We ran VASP (PBEsol with hybrid band edges) on SnS doped to 10^20.4 cm⁻³ with sodium, grown at 700 °C in 10^−2.5 bar of hydrogen with the anion chemical potential a fraction 1 of the way from the anion-poor to the anion-rich limit, and subsequently annealed at 275 °C (remark: hydrogen from H2 or its compound with the anion, whichever gives it the lower chemical potential) and found that its log10 p (cm^-3) is 20.40, its common logarithm of the compensating charge per cubic centimetre is 16.71, its log10 of the solubility limit in cm⁻³ is 20.55 and its μ − μ_sat is -0.0846 eV.

We ran VASP (PBEsol with hybrid band edges) on ZnTe with As impurities at 10^19.25 cm⁻³, grown at 1000 °C under conditions corresponding to 0.22 on a scale from anion-poor (0) to anion-rich (1) and found that its log10 p (cm^-3) is 19.23, its common logarithm of the compensating charge per cubic centimetre is 17.94 and its μ − μ_sat is -0.160 eV.

When 4H-SiC, doped with 10^20.1 cm⁻³ Al and 10^19.8 cm⁻³ Ge, grown at 2100 °C with anion share 1 is calculated with VASP (PBEsol with hybrid band edges), the log10 p (cm^-3) is 17.81, the common logarithm of the compensating charge per cubic centimetre is 17.7 and the μ − μ_sat is -0.106 eV.

When SnSe, doped with 10^19.55 cm⁻³ Na, grown at 575 °C with anion share 1 is calculated with our DFT code (r2SCAN), the log10 p (cm^-3) is 20.20, the common logarithm of the compensating charge per cubic centimetre is 14.81, the log10 of the solubility limit in cm⁻³ is 20.50 and the μ − μ_sat is -0.257 eV.

We ran VASP (PBEsol with hybrid band edges) on GaSb, doped with 10^19.35 cm⁻³ Zn, grown at 700 °C with anion share 0.5 and 10^−1 bar of hydrogen, annealed at 700 °C and found that its log10 p (cm^-3) is 19.35, its EA − EV is 0.0107 eV, its common logarithm of the compensating charge per cubic centimetre is 16.07 and its μ − μ_sat is -0.485 eV.

When a sample of MoS2 with 10^19.2 P and 10^16.6 O dopant atoms per cubic centimeter that was grown at 1100 °C (anion share 0.55, hydrogen pressure 10^−4 bar) before annealing at 600 °C is calculated with our DFT code (r2SCAN) (remark: hydrogen from H2 or its compound with the anion, whichever gives it the lower chemical potential), the log10 p (cm^-3) is 18.57, the EA − EV is 0.109 eV and the μ − μ_sat is -0.0790 eV.

When P/S co-doped ZnTe (P: 10^19.8 cm⁻³, S: 10^17.5 cm⁻³, growth temperature: 1000 °C, anion share: 0.2) is calculated with VASP (PBEsol), the log10 p (cm^-3) is 19.80, the common logarithm of the compensating charge per cubic centimetre is 15.43, the log10 of the solubility limit in cm⁻³ is 20.35 and the μ − μ_sat is -0.315 eV.

When Cd/Te co-doped GaSe (Cd: 10^17.3 cm⁻³, Te: 10^19.5 cm⁻³, growth temperature: 900 °C, anion share: 0.75) is calculated with VASP (PBEsol with hybrid band edges), the log10 p (cm^-3) is 15.48, the common logarithm of the compensating charge per cubic centimetre is 17.19, the log10 of the solubility limit in cm⁻³ is 18.36 and the μ − μ_sat is -0.444 eV.

When 1000 °C-grown ZnTe + 45% CdTe alloy (anion share 1, Li dopant at 10^20.7 atoms/cm³) is calculated with our DFT code (r2SCAN), the log10 p (cm^-3) is 20.42, the common logarithm of the compensating charge per cubic centimetre is 19.47, the log10 of the solubility limit in cm⁻³ is 21.00 and the μ − μ_sat is -0.0606 eV.

When 4H-SiC, doped with 10^18.6 cm⁻³ Al, grown at 1800 °C with anion share 0.8 is calculated with VASP (PBEsol with hybrid band edges), the log10 p (cm^-3) is 16.31, the EA − EV is 0.354 eV and the μ − μ_sat is -0.853 eV.

We ran VASP (PBEsol) on the 4H polytype of SiC containing 10^19.95 Al dopant atoms/cm³ after growth at 1600 °C in a 10^−1 bar hydrogen ambient with anion share 1 (remark: hydrogen from H2 or its compound with the anion, whichever gives it the lower chemical potential) and found that its log10 p (cm^-3) is 19.32, its common logarithm of the compensating charge per cubic centimetre is 15.25 and its μ − μ_sat is -0.144 eV.

We ran VASP (PBEsol with hybrid band edges) on ZnTe with 10% CdTe, doped with 10^19.3 cm⁻³ Na, grown at 1000 °C with anion share 0.2 and found that its log10 p (cm^-3) is 16.45, its common logarithm of the compensating charge per cubic centimetre is 18.78, its log10 of the solubility limit in cm⁻³ is 19.22 and its μ − μ_sat is 0.0150 eV.

We ran VASP (PBEsol with hybrid band edges) on Ge:Ga (N_Ga = 10^19.63 cm⁻³, T_growth = 850 °C) and found that its log10 p (cm^-3) is 19.63, its EA − EV is 0.00817 eV and its μ − μ_sat is -0.610 eV.

We ran our DFT code (r2SCAN) on GaSb with Be impurities at 10^20.1 cm⁻³, grown at 700 °C under conditions corresponding to 0.83 on a scale from anion-poor (0) to anion-rich (1) and found that its log10 p (cm^-3) is 20.10, its EA − EV is 0.00997 eV, its log10 of the solubility limit in cm⁻³ is 20.60 and its μ − μ_sat is -0.339 eV.

We ran our DFT code (r2SCAN) on Ga-doped SiGe (10% Ge, [Ga] = 10^20 cm⁻³) grown at 700 °C and found that its log10 p (cm^-3) is 20.00, its EA − EV is 0.0367 eV and its μ − μ_sat is 0.0574 eV.

When GaP doped to 10^17.1 cm⁻³ with zinc, grown at 700 °C in 10^−2 bar of hydrogen with the anion chemical potential a fraction 0.55 of the way from the anion-poor to the anion-rich limit, and subsequently annealed at 500 °C is calculated with our DFT code (r2SCAN), the log10 p (cm^-3) is 17.07, the log10 of the solubility limit in cm⁻³ is 19.86 and the μ − μ_sat is -1.07 eV.

We ran VASP (PBEsol with hybrid band edges) on WSe2, doped with 10^17.1 cm⁻³ Ta, grown at 1100 °C with anion share 0.3 and found that its log10 p (cm^-3) is 16.66, its EA − EV is 0.158 eV, its log10 of the solubility limit in cm⁻³ is 20.84 and its μ − μ_sat is -1.65 eV.

We ran our DFT code (r2SCAN) on CuGaO2 doped to 10^20.48 cm⁻³ with zinc and prepared at a growth temperature of 1080 °C, a copper share of 0.5 and an anion share of 0.75 and found that its log10 p (cm^-3) is 20.07 and its common logarithm of the compensating charge per cubic centimetre is 15.79.

When Ge:B (N_B = 10^17.9 cm⁻³, T_growth = 750 °C) is calculated with VASP (PBEsol with hybrid band edges), the log10 p (cm^-3) is 17.90 and the μ − μ_sat is -0.224 eV.

We ran VASP (PBEsol with hybrid band edges) on GaAs, doped with 10^19 cm⁻³ Be, grown at 875 °C with anion share 0.5 and found that its log10 p (cm^-3) is 19.00, its EA − EV is 0.0202 eV, its log10 of the solubility limit in cm⁻³ is 20.15 and its μ − μ_sat is -0.521 eV.

When GaP with Be impurities at 10^17.25 cm⁻³, grown at 850 °C under conditions corresponding to 0.6 on a scale from anion-poor (0) to anion-rich (1) is calculated with VASP (PBEsol), the log10 p (cm^-3) is 17.22, the log10 of the solubility limit in cm⁻³ is 20.06 and the μ − μ_sat is -1.08 eV.

We ran our DFT code (r2SCAN) on MoS2, doped with 10^20.5 cm⁻³ Ta, grown at 900 °C with anion share 0.6 and found that its log10 p (cm^-3) is 20.50, its log10 of the solubility limit in cm⁻³ is 20.75 and its μ − μ_sat is -0.163 eV.

When GaP, doped with 10^18.3 cm⁻³ Zn, grown at 900 °C with anion share 0.33 and 10^−1 bar of hydrogen, annealed at 475 °C is calculated with VASP (PBEsol with hybrid band edges), the log10 p (cm^-3) is 18.16, the log10 of the solubility limit in cm⁻³ is 19.48 and the μ − μ_sat is -0.422 eV.

When CuInSe2 doped to 10^16 cm⁻³ with beryllium and prepared at a growth temperature of 950 °C, a copper share of 1 and an anion share of 0.62 is calculated with our DFT code (r2SCAN), the log10 p (cm^-3) is 20.82, the EA − EV is 0.0386 eV and the μ − μ_sat is -1.16 eV.